Calculations on Li2UPuN4 (space group I-4m2) with DFT (r2SCAN) yield an E_VBM − E_VBM(opposite spin) of 0.59 eV and an opposite-spin conduction band edge above the CBM of 0.32 eV. Calculations on a (101)-oriented AgZn4 surface (space group I4/mmm) (8.2 Å thick film) with DFT (r2SCAN) yield a ⟨dNN⟩ of 2.614 angstrom, a separation of the film's two opposite outermost atomic planes of 8.290 angstrom and a shortest interatomic distance of 2.563 angstrom. Calculations on BaHfN2 (space group I-42d) with r2SCAN + spin-orbit coupling yield an energy separation of the spin-split valence bands of 0.00 meV and a CB spin splitting of 24 meV. Calculations on InZnI3 (space group C2/m) with r2SCAN+rVV10 yield an E_form of -0.82 eV atom⁻¹. With hybrid DFT (HSE06), we obtain for Ca6Mg2CN (space group P4/mmm) ((1,1) superlattice) a K0 of 41 GPa. With hybrid DFT (HSE06), we obtain for Sr6PN2I3 (space group C2/m) a calculated min. direct gap of 2.64 eV, a calculated band gap including spin-orbit coupling of 2.64 eV and a calculated smallest same-k valence-to-conduction gap with SOC of 2.64 eV. With PET-MAD-S 1.6 (machine-learned potential), we obtain for Rb3Na2AuSb2 (space group R-3m) a volume per atom of 34.0 Å³/atom. With DFT (r2SCAN), we obtain for Ti3SnO8 (space group P2) (remark: signs depend on the cell's orientation) a frequency-doubling coefficient d22 of -6.95 pm/V, a frequency-doubling coefficient d14 of -2.90 pm/V, a frequency-doubling coefficient d16 of -1.80 pm/V and a frequency-doubling coefficient d23 of -1.75 pm/V. Calculations on C22H18Cl2N2Pd (space group P-1) with r2SCAN+rVV10 shifted to the HSE06 gap yield a photon energy at which the direct absorption coefficient reaches 1 μm⁻¹ of 4.14 eV, a calculated absorption onset relative to the band gap of 0.25 eV, a photon energy at which the direct absorption coefficient reaches 10 μm⁻¹ of 4.49 eV, a direct optical absorption coefficient α at λ = 589 nm of 0.00 per μm and a photovoltaic efficiency limit of a 0.5 μm film from direct optical transitions of 0.0 %. Calculations on Sr3B2N4 (space group Pm-3m) with DFT (r2SCAN) yield a slope of ω(P) for the highest-energy phonon of 11.6 cm-1/GPa, a −d ln ω_max/d ln V of 0.51, a minimum mode Grüneisen parameter for frequencies at or above 50 cm-1 of -0.06 and a bulk modulus B of 77 GPa. With DFT-LDA, we obtain for MgZn5SSe5 (space group Pm) (remark: doubtful: it includes the strain energy of another functional's geometry) an E_form of -0.71 eV atom⁻¹. Calculations on ErPdTl (space group P-62m) with DFT (r2SCAN) yield an electronic density of states at the Fermi level N(EF) of 0.72 per eV per atom. Calculations on the yttrium-fluorine pair (YGe–FO) in alpha-quartz germanium dioxide with DFT (r2SCAN) yield a donor level (+/0) above Ev of 0.44 eV and a transition level (0/2−) above Ev of 4.15 eV. With DFT (r2SCAN), we obtain for SrHg3F8 (space group Pm-3m) a mass density of 7.864 g cm⁻³, a ⟨dNN⟩ of 2.426 angstrom, a lattice parameter a of 5.622 angstrom, a mean Sr–neighbor distance (8 nearest neighbors) of 2.472 angstrom and a mean Hg–neighbor distance (8 nearest neighbors) of 2.422 angstrom. Calculations on a neutral missing oxygen atom (VO) in monoclinic aluminum niobate (under O-rich conditions, 4i site with fractional coordinates 0.37, 0, 0.81) with DFT (r2SCAN) yield a formation energy E_f of 6.15 eV. Calculations on TiV2Fe (space group Immm) with DFT (r2SCAN) yield a K0 of 199 GPa.